First-principles data

Within r²SCAN, Ag3Zn2Al3 in P-1 is found to have a reflectance (450 nm) of 73 %, a reflectance (550 nm) of 81 %, a reflectance (633 nm) of 82 % and a reflectance (650 nm) of 82 %.

hexagonal intermetallic Th5Pb3 in P63/mcm was studied in r²SCAN, where its plasma frequency equals 2.60 eV, its rms Fermi velocity equals 3.78 ×10⁵ m/s, its resistivity times mean free path equals 30.7 ×10⁻¹⁶ Ω m², its lowest plasma frequency equals 2.21 eV, its highest plasma frequency equals 3.24 eV and its resistivity times mean free path along best axis equals 21.4 ×10⁻¹⁶ Ω m².

monoclinic Ag3FeBr2F6 in C2 was studied in r2SCAN+U, where its energy of formation equals -1.45 eV/atom.

Within r²SCAN, Ti6Ni16Si7 in Fm-3m is found to have an energy of formation of -0.72 eV/atom.

Sr4Cu3Ag in Pmm2 was studied in r²SCAN, where its mean Bader charge (Sr) equals 1.23 e, its mean Bader charge (Cu) equals -1.19 e and its mean Bader charge (Ag) equals -1.35 e.

monoclinic K2YP2S7 in C2 was studied in r2SCAN+rVV10, where its energy above hull equals 16 meV/atom, its cohesive energy equals 4.10 eV/atom and its density equals 2.44 g/cm³.

Within r²SCAN, a (100)-oriented surface of tetragonal calcium platinum silicide (CaPtSi3) in I4mm is found to have a surface energy of 0.99 J/m2.

Within WC, rhombohedral cesium gold chloride (Cs2AuCl) in R-3m (remark: doubtful) is found to have a hole mass (harmonic mean over directions) of 3.167 m_e.

monoclinic lithium strontium molybdenum oxide (LiSr3MoO6) in C2/c was studied in r2SCAN+U, where its energy above hull equals 0.0 meV/atom and its density equals 5.04 g/cm³.

CB electrons in orthorhombic Ag2SnTe2S in Cmc21 was studied in HSE06+SOC, where its Seebeck coefficient at 900 K (doping 1e+18 per cm³) equals -240 μV/K, its Seebeck coefficient at 900 K (doping 1e+19 per cm³) equals -214 μV/K and its Seebeck coefficient at 900 K (doping 1e+20 per cm³) equals -127 μV/K.

Within r2SCAN+rVV10, hexagonal scandium oxysulfide (0001)/rhombohedral RbLuO2(0001) is found to have a work of separation of 0.26 J/m², a shortest distance across of 3.31 Å and an interface dipole of 1.60 eV.

triclinic AgGaCr2O8·2H2O in P-1 was studied in r2SCAN+SOC, where its valence spin splitting equals 0.00 meV, its valence spin splitting coefficient α equals 0.00 eV Å, its conduction spin splitting equals 0.00 meV and its conduction spin splitting coefficient α equals 0.00 eV Å.

monoclinic potassium gallium iodide (KGaI2) in Cm was studied in r2SCAN+rVV10, where its calculated least direct gap with spin-orbit coupling equals 2.10 eV.

Rb2PaNp3O12 in P-1 was studied in r2SCAN+U, where its electrons per atom (filled shells, Np 6d) equals 1.6, its band centre from the valence band top (filled shells, Np 6d) equals -3.72 eV, its electrons per atom (filled shells, Np 5f) equals 3.6, its band centre from the valence band top (filled shells, Np 5f) equals -1.80 eV, its electrons per atom (filled shells, O 2p) equals 4.5 and its band centre from the valence band top (filled shells, O 2p) equals -2.68 eV.

YCr(PO4)2 in P-3m1 was studied in r2SCAN+U, where its field gradient Vzz (Y) equals -13.4 ×10²¹ V/m², its field gradient's asymmetry (Y) equals 0.00, its field gradient Vzz (Cr) equals -1.17 ×10²¹ V/m², its field gradient's asymmetry (Cr) equals 0.02, its quadrupole coupling size (Cr) equals 4.24 MHz and its highest NQR line (Cr) equals 2.12 MHz.

Within r²SCAN, rhombohedral intermetallic Sr4Ag2Zn in R-3m is found to have an electrons per atom (filled shells, Ag 4d) of 9.9, a band centre from the Fermi level (filled shells, Ag 4d) of -4.89 eV, an electrons per atom (filled shells, Zn 3d) of 10 and a band centre from the Fermi level (filled shells, Zn 3d) of -7.16 eV.

monoclinic ordered Mg0.5Hg0.5O in C2/c (T/K = 300) was studied in r²SCAN, where its lattice thermal conductivity equals 12 W/(m K), its isotopically pure lattice thermal conductivity equals 12 W/(m K), its lattice thermal conductivity in 100 nm grains equals 8.5 W/(m K), its lattice thermal diffusivity equals 4.8 mm²/s, its isochoric heat capacity equals 2.58 MJ/(m³ K) and its heat capacity weighted anharmonic linewidth percent of frequency equals 2.3.

monoclinic CaEu(CN2)Br2 in Cm was studied in r²SCAN, where its electron density of states mass equals 1.8 m_e, its effective density of conduction states at 300 K equals 5.9e+19 per cm³, its distance to the next conduction band of its spin equals 0.12 eV, its distance to the conduction bottom of the other spin equals 0.27 eV, its hole density of states mass equals 18 m_e and its effective density of valence states at 300 K equals 2e+21 per cm³.

Within r2SCAN+U, Ni2Fe3V(PO4)6 in R3 is found to have an elastic constant (C15) of 0.6 GPa.

tetragonal magnesium manganese vanadium fluoride (MgMnVF6) in P42nm was studied in r2SCAN+U and HSE06, where its highest polar longitudinal frequency equals 565 cm-1.

Within HSE06+SOC, holes in Ca2Bi2O2Se3 in C2/m is found to have a highest power factor over relaxation time (300 K) of 6.6 ×10¹⁰ W/(m K² s), a highest power factor over relaxation time (600 K) of 22 ×10¹⁰ W/(m K² s) and a highest power factor over relaxation time (900 K) of 40 ×10¹⁰ W/(m K² s).

Within r²SCAN, tetragonal scandium tungsten oxide (Sc2WO6) in P42/mnm is found to have a mean Bader basin volume (Sc) of 8.4 Å³, a mean Bader basin volume (W) of 8.6 Å³ and a mean Bader basin volume (O) of 13.4 Å³.

Rb4NaTl3Br8 in R-3m was studied in r2SCAN+rVV10, where its calculated band gap with spin-orbit coupling equals 3.51 eV.

Within HSE06+SOC, CB electrons in monoclinic SrMo2O4(AsO4)2 in P21/c is found to have a Seebeck coefficient at 900 K (doping 1e+18 per cm³) of -799 μV/K, a Seebeck coefficient at 900 K (doping 1e+19 per cm³) of -601 μV/K, a Seebeck coefficient at 900 K (doping 1e+20 per cm³) of -403 μV/K and a Seebeck coefficient at 900 K (doping 1e+21 per cm³) of -208 μV/K.